DFT results

Within r2SCAN meta-GGA, orthorhombic Cu1 In1 Mg1 [#62] is found to have a unscreened plasma energy of free electrons of 5.82 eV, a least unscreened plasma energy over polarisations of 5.38 eV, a lowest plasmon of 11.98 eV, a plasmonic quality −ε1/ε2 at 633 nm of 1.3, a sunlight absorbed by an opaque piece of 28 % and a daylight through a 10 nm film of 37 %.
Cu13P2 [P-1] was studied in r2SCAN meta-GGA, where its energy of formation equals 0.02 eV per atom.
orthorhombic Gd4 Mo4 O11 [#55] was studied in r²SCAN+U, where its elastic constant (C11) equals 246 GPa, its elastic constant (C12) equals 80.7 GPa, its elastic constant (C13) equals 79.1 GPa, its elastic constant (C22) equals 234 GPa, its elastic constant (C23) equals 78.9 GPa and its elastic constant (C33) equals 234 GPa.
trigonal As2 Cl1 Ga2 H2 I1 [#156] was studied in HSEsol, where its volume equals 22.7 Å³ per atom.